First-principles data

compound, space group, theory, remark, result
GdCd4O(BO3)3, Cm, r²SCAN, -, cell volume 434.9 Å³; number of atoms in the cell 36
Mg2TiSnO6, #146, GGA-PBEsol, -, "unit cell volume (hexagonal axes, Z = 3) 323.3 Å³"
Mg3BN3, #123, B1WC, -, unit cell volume 73.66 Å³; number of formula units Z 1
ZnHg2In3P3S3, #8, HSE, -, unit cell volume 596.5 Å³; number of atoms in the cell 24
WMoS4, #187, GFN1-xTB (tight binding), doubtful: it relaxed to a cell whose proportions differ from the given one's by over 8%, volume of the conventional unit cell 103.8 Å³; number of atoms in the cell 6
Sr5CaZn4Ga2, #156, MACE-MPA-0 (machine-learned potential), -, conventional cell volume 352.5 Å³; number of formula units Z 1
SbNbO4, #52, GGA-PBEsol, -, cell volume 326.4 Å³; number of atoms in the cell 24
Pb4SSeTe2, #12, GGA-PBEsol, -, volume of the unit cell 480.9 Å³; number of formula units Z 2
CsCl-type NbRu, -, GGA-PBEsol, -, cell volume V (Z = 1) 30.87 Å³
K2SiAsP, Ima2, revTPSS, -, unit cell volume (20 atoms) 575.0 Å³
LaAg4, #139, MS-B86bl, -, unit cell volume 217.8 Å³; number of atoms in the cell 10; volume per atom 21.78 Å³
ScBi, Pm-3m, rSCAN, -, cell volume 51.24 Å³; number of formula units Z 1; volume per atom 25.62 Å³
wurtzite ZnSe, -, DFT-LDA, -, cell volume V (Z = 2) 86.96 Å³
Na4RuPtSb4, #12, GGA-PBE, -, conventional cell volume 516.9 Å³; number of atoms in the cell 20
Mn3Ta2O8, I41/a, DFT-LDA, -, unit cell volume 1170 Å³; number of formula units Z 8
SnGe2F8, #14, r2SCAN+rVV10, -, unit cell volume 304.0 Å³; number of atoms in the cell 22; volume per atom 13.82 Å³
WCu2Ni, #123, SOGGA, -, unit cell volume (Z = 1) 49.24 Å³
In4AsP3, #215, GFN1-xTB (tight binding), -, conventional cell volume (8 atoms) 215.4 Å³
Nb4AsP3, #8, GGA-PBEsol, -, conventional cell volume (32 atoms) 509.9 Å³; volume per atom 15.93 Å³
Sc2SnSe, #166, optB88-vdW, doubtful: it relaxed to a cell whose proportions differ from the given one's by over 8%, "unit cell volume (hexagonal axes, Z = 3) 278.1 Å³"
GaAlO3, #146, GGA-PBE, -, unit cell volume (hexagonal axes) 565.3 Å³; number of atoms in the cell 60
TiMnCoGa, Pmmm, r²SCAN, -, unit cell volume (Z = 1) 52.48 Å³
Ba6Pd2Ag, #162, r²SCAN, -, cell volume 424.3 Å³; number of formula units Z 1; volume per atom 47.15 Å³
HfZrGe2O8, #119, GGA-PBEsol, -, cell volume V (24 atoms) 278.5 Å³